First-principles data

Crystal; Symmetry; Functional; Result
GeSbSe3; R-3; SevenNet-0+D3(BJ) (machine-learned potential); conventional cell volume (hexagonal axes, Z = 6) 771.3 Å³
Pd3Mg; Fmmm; DFT-PBEsol; unit-cell volume (Z = 4) 239.3 Å³
Ga2SnI8; C2/m; r2SCAN+rVV10; volume of the unit cell (Z = 2) 957.9 Å³
K4TlInCl6; C2/m; DFT-PBEsol; "unit-cell volume (Z = 2) 737.9 Å³; volume per atom 30.75 Å³"